DFT results

## Sr5InAl2 (space group I4/mcm)
DFT (r2SCAN) results
on-site magnetic moment m_In: -0.17 Bohr magnetons

## VNi₂Zn (space group Fm3̄m)
DFT (r2SCAN) results
on-site magnetic moment m_V: 0.67 Bohr magnetons
on-site magnetic moment m_Ni: 0.26 Bohr magnetons

## Fe₁₀Si (space group C2/m)
DFT (r2SCAN) results
on-site magnetic moment m_Si: -0.14 Bohr magnetons

## Sr₃GdRhO₆ (space group R3̄c)
DFT (r2SCAN) results
on-site magnetic moment m_Gd: 6.85 Bohr magnetons

## HfTiCoCu (space group F-43m)
DFT (r2SCAN) results
on-site magnetic moment m_Hf: -0.20 Bohr magnetons
on-site magnetic moment m_Ti: -0.66 Bohr magnetons
on-site magnetic moment m_Co: 1.54 Bohr magnetons
on-site magnetic moment m_Cu: -0.08 Bohr magnetons

## AgMn₂PaO₆ (space group R3)
r²SCAN+U results
on-site magnetic moment m_Pa: 0.05 Bohr magnetons

## CoPd4 (space group I4/mmm)
DFT (r2SCAN) results
on-site magnetic moment m_Co: 2.28 Bohr magnetons

## CsMgVI6 (space group C2)
r²SCAN+U+rVV10 results
on-site magnetic moment m_V: 2.01 Bohr magnetons

## In2USnBr8 (space group P-1)
r²SCAN+U results
on-site magnetic moment m_U: 1.97 Bohr magnetons

## NpOs2Si2 (space group I4/mmm)
DFT (r2SCAN) results
on-site magnetic moment m_Np: 3.59 Bohr magnetons
on-site magnetic moment m_Os: -0.09 Bohr magnetons

## Rb2CuV2O4(PO4)2 (space group P21/c)
r²SCAN+U results
on-site magnetic moment m_Cu: 0.73 Bohr magnetons

## CrRuF₆ (space group R3̄)
r²SCAN+U results
on-site magnetic moment m_Cr: 2.43 Bohr magnetons
on-site magnetic moment m_Ru: -0.64 Bohr magnetons

## EuNiIO₆ (space group P312)
DFT (r2SCAN) results
on-site magnetic moment m_Eu: 6.13 Bohr magnetons
on-site magnetic moment m_Ni: 1.50 Bohr magnetons
on-site magnetic moment m_O: 0.02 Bohr magnetons

## Li₃CmI₆ (space group C2)
r²SCAN+rVV10 results
local magnetic moment on Cm: 6.82 Bohr magnetons

## Fr₂MnCl₅ (space group I4mm)
r²SCAN+U+rVV10 results
on-site magnetic moment m_Mn: 3.72 Bohr magnetons

## MgNi₂O₄ (space group I4₁/amd)
DFT (r2SCAN) results
on-site magnetic moment m_Ni: 0.85 Bohr magnetons
on-site magnetic moment m_O: 0.05 Bohr magnetons